Y3CuSe6 [P-1] was studied in HSE06 hybrid DFT, where its conventional cell volume (10 atoms) equals 252.5 Å³ and its volume per atom equals 25.25 Å³. Within GGA-PBEsol, CaNiGeSi2 [I4mm] is found to have a volume of the unit cell (10 atoms) of 163.7 Å³.